{"compound": "Pb₂RaI₆", "space_group": "No. 12", "method": "r²SCAN+rVV10", "nearest neighbours (Pb–I) [Å]": 3.23, "nearest neighbours (Ra–I) [Å]": 3.48}
{"compound": "Cu₆PtPd₅", "space_group": "No. 12", "method": "r²SCAN", "nearest neighbours (Pd–Cu) [Å]": 2.62, "nearest neighbours (Pt–Cu) [Å]": 2.62}
{"compound": "Co₂KAs₂", "space_group": "No. 139", "method": "r²SCAN", "nearest neighbours (Co–As) [Å]": 2.29, "nearest neighbours (K–As) [Å]": 3.38}
{"compound": "Zn₅Au₆Mg", "space_group": "No. 65", "method": "r²SCAN", "nearest neighbours (Au–Zn) [Å]": 2.68, "nearest neighbours (Mg–Au) [Å]": 2.77}